First-principles data

BaIn [Cmcm, no. 63] by r2SCAN+rVV10 -> unit cell volume (Z = 8) 567.0 Å³
Sc3Se3S [Cm] by r2SCAN+rVV10 -> cell volume V 315.3 Å³, number of atoms in the cell 14